With HSE06, we obtain for BaGeF4 in P4/nmm a calculated minimum direct energy gap of 5.15 eV and a calculated band gap including spin-orbit coupling of 5.15 eV. Calculations on TeSe5 in C2 with HSE06 yield a calculated minimum direct energy gap of 1.86 eV and a calculated band gap including spin-orbit coupling of 1.63 eV. With r2SCANh, we obtain for TiTeO4 in Pna2_1 a calculated minimum direct energy gap of 3.19 eV, a calculated band gap including spin-orbit coupling of 3.17 eV, a D_calc of 5.56 g/cm^3 and an energy above the convex hull of competing phases of 112 meV atom⁻¹. With HSE06, we obtain for Cu2HgSiTe3S in Cm a calculated minimum direct energy gap of 0.89 eV and a calculated band gap including spin-orbit coupling of 0.68 eV.